Simulation summary

wolframite-type ScTaO4 (space group P2/c), Cl on O's site, site 4g at 0.24 0.12 0.59; r2SCAN with HSE06 band edges (remark: further charges may be stable); zero phonon line (hole capture at charge 0): 4.63 eV; relaxation energy (hole capture at charge 0): 1.06 eV; mean phonon energy (hole capture at charge 0): 70 meV; lower bound on the Huang Rhys factor (hole capture at charge 0): 15.1; classical barrier to nonradiative capture (hole capture at charge 0): 2.99 eV; emission peak if radiative (hole capture at charge 0): 3.56 eV
trigonal BaTa$_{2}$O$_{6}$ (space group P$\bar{3}$1m), fluorine replacing oxygen ($\mathrm{F_{O}}$); r2SCAN with HSE06 band edges; zero phonon line (hole capture at charge 0): 4.71 eV; relaxation energy (hole capture at charge 0): 1.57 eV; mean phonon energy (hole capture at charge 0): 56 meV; classical barrier to nonradiative capture (hole capture at charge 0): 1.57 eV; emission peak if radiative (hole capture at charge 0): 3.14 eV; emission width at 300 K (hole capture at charge 0): 0.78 eV
bixbyite Sc$_{2}$O$_{3}$, fluorine replacing oxygen ($\mathrm{F_{O}}$); HSE06; zero phonon line (hole capture at charge 0): 5.38 eV; relaxation energy (hole capture at charge 0): 1.17 eV; mean phonon energy (hole capture at charge 0): 61 meV; lower bound on the Huang Rhys factor (hole capture at charge 0): 19.2; classical barrier to nonradiative capture (hole capture at charge 0): 3.77 eV; emission peak if radiative (hole capture at charge 0): 4.21 eV
ZnBeSe2 (space group I-42d), Zn on Se's site; r2SCAN with HSE06 band edges; zero phonon line (hole capture at charge 0): 1.81 eV; relaxation energy (hole capture at charge 0): 0.71 eV; mean phonon energy (hole capture at charge 0): 28 meV; classical barrier to nonradiative capture (hole capture at charge 0): 0.42 eV; emission peak if radiative (hole capture at charge 0): 1.10 eV; emission width at 300 K (hole capture at charge 0): 0.47 eV
monoclinic WO$_{3}$ (space group P2$_{1}$/c), interstitial copper ($\mathrm{Cu_{i}}$); HSE06 (remark: further charges may be stable); zero phonon line (hole capture at charge +1): 2.08 eV; relaxation energy (hole capture at charge +1): 1.33 eV; emission peak if radiative (hole capture at charge +1): 0.75 eV; emission width at 300 K (hole capture at charge +1): 0.69 eV
orthorhombic ordered Ba$_{0.5}$Ca$_{0.5}$O (space group Pnma), potassium replacing barium ($\mathrm{K_{Ba}}$); r2SCAN with HSE06 band edges (remark: further charges may be stable); zero phonon line (electron capture at charge 0): 3.49 eV; relaxation energy (electron capture at charge 0): 0.78 eV; mean phonon energy (electron capture at charge 0): 43 meV; lower bound on the Huang Rhys factor (electron capture at charge 0): 18.1; classical barrier to nonradiative capture (electron capture at charge 0): 2.37 eV; emission peak if radiative (electron capture at charge 0): 2.72 eV
trigonal BaSr$_{2}$MgSi$_{2}$O$_{8}$ (space group P$\bar{3}$m1), aluminum replacing silicon ($\mathrm{Al_{Si}}$); r2SCAN with HSE06 band edges; zero phonon line (electron capture at charge 0): 5.49 eV; relaxation energy (electron capture at charge 0): 1.00 eV; mean phonon energy (electron capture at charge 0): 58 meV; lower bound on the Huang Rhys factor (electron capture at charge 0): 17.2; classical barrier to nonradiative capture (electron capture at charge 0): 5.05 eV; emission peak if radiative (electron capture at charge 0): 4.49 eV
defect chalcopyrite HgAl$_{2}$Se$_{4}$ (space group I$\bar{4}$), lithium replacing mercury ($\mathrm{Li_{Hg}}$); r2SCAN with HSE06 band edges (remark: further charges may be stable); zero phonon line (electron capture at charge 0): 1.72 eV; relaxation energy (electron capture at charge 0): 0.58 eV; mean phonon energy (electron capture at charge 0): 30 meV; lower bound on the Huang Rhys factor (electron capture at charge 0): 19.4; classical barrier to nonradiative capture (electron capture at charge 0): 0.56 eV; emission peak if radiative (electron capture at charge 0): 1.14 eV
tetragonal ordered In$_{0.75}$Al$_{0.25}$Sb (space group I$\bar{4}$2m), antimony-on-aluminum antisite defect ($\mathrm{Sb_{Al}}$); r2SCAN+rVV10 with HSE06 band edges; zero phonon line (electron capture at charge +2): 0.49 eV; relaxation energy (electron capture at charge +2): 0.11 eV; mean phonon energy (electron capture at charge +2): 17 meV; lower bound on the Huang Rhys factor (electron capture at charge +2): 6.7; classical barrier to nonradiative capture (electron capture at charge +2): 0.33 eV; emission peak if radiative (electron capture at charge +2): 0.38 eV
orthorhombic Rb$_{2}$Li$_{14}$Pb$_{3}$O$_{14}$ (space group Immm), lithium vacancy ($\mathrm{V_{Li}}$), Wyckoff position 16o (0.23, 0.34, 0.13); r2SCAN with HSE06 band edges (remark: further charges may be stable); zero phonon line (electron capture at charge 0): 2.06 eV; relaxation energy (electron capture at charge 0): 1.08 eV; mean phonon energy (electron capture at charge 0): 56 meV; lower bound on the Huang Rhys factor (electron capture at charge 0): 19.1; classical barrier to nonradiative capture (electron capture at charge 0): 0.22 eV; emission peak if radiative (electron capture at charge 0): 0.98 eV
rhombohedral MgAl$_{2}$TiO$_{6}$ (space group R3), aluminum vacancy ($\mathrm{V_{Al}}$), Wyckoff site 3a, x = 0, y = 0, z = 0.71; r2SCAN with HSE06 band edges (remark: further charges may be stable); zero phonon line (electron capture at charge -2): 3.15 eV; relaxation energy (electron capture at charge -2): 1.35 eV; mean phonon energy (electron capture at charge -2): 64 meV; lower bound on the Huang Rhys factor (electron capture at charge -2): 21.2; classical barrier to nonradiative capture (electron capture at charge -2): 0.60 eV; emission peak if radiative (electron capture at charge -2): 1.80 eV
orthorhombic ScInS$_{3}$ (space group Cmc2$_{1}$), scandium vacancy ($\mathrm{V_{Sc}}$); r2SCAN+rVV10 with HSE06 band edges (remark: further charges may be stable); zero phonon line (electron capture at charge -2): 1.40 eV; relaxation energy (electron capture at charge -2): 0.41 eV; mean phonon energy (electron capture at charge -2): 31 meV; lower bound on the Huang Rhys factor (electron capture at charge -2): 13.4; classical barrier to nonradiative capture (electron capture at charge -2): 0.59 eV; emission peak if radiative (electron capture at charge -2): 0.99 eV